{"formula": "SnZrF6", "sg": "P2/c", "case": "self-trapped electron polaron", "xc": "r2SCAN+rVV10", "E_ST [eV]": 1.06, "level position below the CBM [eV]": 2.43, "structural distortion energy ΔE_dist [eV]": 1.37, "hopping barrier [eV]": 0.39}
{"formula": "Zr2TiRh3", "sg": "P4/mmm", "xc": "PET-OMat-S (machine-learned potential)", "elastic constant C44 [GPa]": 36.56, "polycrystalline Poisson's ratio ν (Hill average)": 0.411, "longitudinal wave velocity of the polycrystalline aggregate [km/s]": 4.848, "aggregate shear-wave velocity V_S [km/s]": 1.882, "Θ_D (elastic) [K]": 247.8}
{"formula": "AgNa2SbCl6", "sg": "R3", "case": "Mg incorporated on the Ag sublattice, on 1 of 4 sublattice sites", "xc": "BEEF-vdW", "computed largest spacing between adjacent energy levels near the Fermi level [eV]": 2.013, "computed HOMO-LUMO gap [eV]": 0.000}
{"formula": "TlFe2S2", "sg": "Cmcm", "case": "(150) surface, ending in S over TlFe2, from the bulk band edges", "xc": "hybrid DFT (HSE06)", "surface ionization potential (IP) [eV]": 4.5}
{"formula": "Ge2Ga2S5", "sg": "P-3m1", "case": "-3.6% biaxial strain in the (0001) plane", "xc": "r2SCAN+rVV10", "cell parameter a [Å]": 3.500, "c lattice constant [Å]": 15.41, "mass per unit volume [g/cm³]": 4.522, "avg. NN distance r_NN [Å]": 2.472, "minimum first-shell distance around S [Å]": 2.322, "longest center-to-vertex distance in the S coordination polyhedron [Å]": 2.649}
{"formula": "GaRh2Mn", "sg": "Fm-3m", "case": "-1.5% [001] uniaxial strain", "xc": "MACE-MPA-0 (machine-learned potential)", "lowest Γ-point phonon frequency excluding acoustic modes (imaginary reported as negative) [1/cm]": 182.4}
{"formula": "amorphous Sb35Ge17Se48", "xc": "r2SCAN+rVV10", "remark": "a learned potential made the glass; its conductivities tend to be high", "κ_min (Cahill-Pohl, 300 K) [W/mK]": 0.28, "high-temperature limit of the Cahill-Pohl minimum thermal conductivity [W/mK]": 0.28, "longitudinal sound velocity v_l [km/s]": 2.37, "transverse sound velocity v_t [km/s]": 1.26}
{"formula": "VHgBr3", "sg": "P-1", "xc": "hybrid DFT (HSE06)", "computed bandgap [eV]": 0.3}
{"formula": "alpha-LiSiON", "case": "for T = 600 K", "xc": "DFT (r2SCAN)", "κ_L along a in a single 100 nm grain [W/mK]": 8.2, "lattice thermal conductivity along the b axis within a single 100 nm grain [W/mK]": 4.5, "intragrain lattice thermal conductivity along c for a grain size of 100 nm [W/mK]": 9.8}
{"formula": "VCoSi", "sg": "F-43m", "xc": "hybrid DFT (HSE06)", "lowest Γ-point phonon frequency excluding acoustic modes (imaginary reported as negative) [1/cm]": 307.8}
{"formula": "Y2CrSbO7", "sg": "Imma", "xc": "r2SCAN+U", "modulus of elasticity in shear [GPa]": 112, "tensile modulus [GPa]": 281, "Poisson's ratio": 0.26, "mass per unit volume [g/cm³]": 5.82, "bulk modulus of elasticity [GPa]": 193, "elastic anisotropy index Aᵁ": 0.00}
{"formula": "CuC4N10H10Br2", "sg": "P-1", "xc": "r2SCAN+rVV10", "elastic stiffness constant C11 [GPa]": 32.1, "elastic stiffness constant C12 [GPa]": 11.6, "elastic stiffness constant C13 [GPa]": 13.4, "elastic stiffness constant C22 [GPa]": 34.3, "elastic stiffness constant C23 [GPa]": 9.7, "elastic stiffness constant C33 [GPa]": 42.1}
{"formula": "Mo3InLiO8", "sg": "P3m1", "case": "Mo-on-In antisite defect", "xc": "r2SCAN with HSE06 band edges", "remark": "further charges may be stable", "emission FWHM at room temperature for electron capture in charge state +1 [eV]": 0.36}
{"formula": "Ir5Ta4Sb5", "sg": "I-4", "xc": "HSE06+SOC", "S (undoped, 900 K) [μV/K]": -310}
{"formula": "nickel monosilicide (NiSi)", "sg": "Immm", "expt.": "NiSi (Pnma): formation enthalpy -85.9 kJ/mol", "xc": "rev-vdW-DF2", "enthalpy of formation [eV/atom]": -0.3}
{"formula": "Ta4RuCo2Se12", "sg": "C2/m", "xc": "r2SCAN+rVV10", "average QTAIM atomic volume of Co [Å3]": 11.0, "average QTAIM atomic volume of Ru [Å3]": 18.1, "average QTAIM atomic volume of Ta [Å3]": 13.0, "average QTAIM atomic volume of Se [Å3]": 25.8}